Calculated properties

DFT (r2SCAN) predicts that MgIn3Ga in P-1 has a single-crystal elastic constant C44 of 18.4 GPa, a single-crystal elastic constant C55 of 22.5 GPa, a single-crystal elastic constant C66 of 6.3 GPa, a single-crystal elastic constant C14 of -1.2 GPa, a single-crystal elastic constant C15 of 0.7 GPa and a single-crystal elastic constant C16 of 0.2 GPa.